When YNaSTe (space group R3m) is calculated with PET-MAD-S 1.6 (machine-learned potential), the unit-cell volume (hexagonal axes, 12 atoms) is 332.6 Å³ and the volume per atom is 27.72 Å³.
When monoclinic HfZrTi2S8 (space group #3) is calculated with SevenNet-l3i5 (machine-learned potential), the unit cell volume is 249.3 Å³ and the number of formula units Z is 1.
When orthorhombic MoAu2 (space group #71) is calculated with EAM (force field), the volume of the unit cell (Z = 2) is 103.7 Å³.
We ran r²SCAN on monoclinic Sc3Co2Si4 (space group #12) and found that its conventional cell volume (Z = 2) is 275.1 Å³.